formula	symmetry	case	functional	remark	result
Ca₂HfZrO₆	P2₁/c	Al at the Zr position	r2SCAN with HSE06 band edges	-	transition level ε(0/−) measured from the VBM 1.25 eV; transition level ε(0/−) measured down from the CBM 4.61 eV
La2AuCu	Pmc21	-	PET-MAD-S 1.6 (machine-learned potential)	doubtful: it relaxed to a cell whose proportions differ from the given one's by over 8%	mean atomic volume 26.1 A^3/atom